## rocksalt manganese mononitride
r2SCAN meta-GGA results
volume of the conventional unit cell (8 atoms): 73.44 Å³

## trigonal Al$_{3}$InP$_{2}$Sb$_{2}$ (P3m1, #156)
AM05 results
volume of the conventional unit cell (8 atoms): 207.4 Å³